Simulation summary

We ran DFT-HSE06 on interstitial Ru in amorphous HfO2 (mean over sites) (remark: this method missed its lab check; a learned potential made the glass) and found that its vertical defect level above E$_{v}$, charge state +2 to +3 is 0.87 eV, its E$_{C}$ − E$_{t}$, vertical transition +2 → +3 is 4.75 eV, its vertical defect level above E$_{v}$, charge state +2 to +1 is 4.58 eV, its E$_{C}$ − E$_{t}$, vertical transition +2 → +1 is 1.04 eV, its vertical defect level above E$_{v}$, charge state +1 to +2 is 1.86 eV and its E$_{C}$ − E$_{t}$, vertical transition +1 → +2 is 3.76 eV.

When bromine at the oxygen position in non-crystalline Ti–O (33.3 at.% Ti and 66.7 at.% O) (average over sites) is calculated with DFT-HSE06 (remark: this method missed its lab check; a learned potential made the glass), the vertical defect level above E$_{v}$, charge state 0 to +1 is 2.54 eV and the E$_{C}$ − E$_{t}$, vertical transition 0 → +1 is 1.70 eV.